{"compound": "interface between Sn(100) and rhombohedral MoB2-structured MoB2(10−14)", "method": "r2SCAN+rVV10", "ideal work of separation [J m-2]": 1.93, "Wad (capped at 2γ_metal) [J m-2]": 1.19, "wetting angle [deg]": 0, "separation between the metal and substrate slabs [Å]": 2.18}
{"compound": "Hf2TiNi2Rh2As4", "space_group": "Pm", "system": "at 600 K", "method": "r2SCAN", "median free path of the heat carriers [nm]": 25, "κ-weighted median phonon speed [km/s]": 2.4, "median τ of heat-carrying phonons [ps]": 8.3}